| formula | space group | case | method | result |
|---|---|---|---|---|
| Sn2MgO5 | Cc | - | a photodiode's simulation (drift-diffusion, with HSE06's gap and AMSET on r²SCAN's bands) | PD bandwidth 16.87 GHz; bandwidth × quantum efficiency 16.80 GHz; photocurrent density at saturation 1795.5 A/cm²; quantum efficiency under 266 nm illumination 100 % |
| ZrGe2N4 | R-3m | wavelength: 355, thickness: 2000, diameter: 50, bias: 3, gap: HSE06, bands: semilocal | a photodiode's simulation (drift-diffusion, with HSE06's gap and AMSET on r²SCAN's bands) | PD bandwidth 8.59 GHz; quantum efficiency under 355 nm illumination 99 %; bandwidth × quantum efficiency 8.54 GHz; photocurrent density at saturation 1364.6 A/cm² |